ScAuBa2O6 (Fm-3m)
functional: r2SCAN
cell volume: 549.2 Å³
number of atoms in the cell: 40

ZnLiNaS2 (P3m1)
functional: PBEsol
cell volume: 89.75 Å³
number of atoms in the cell: 5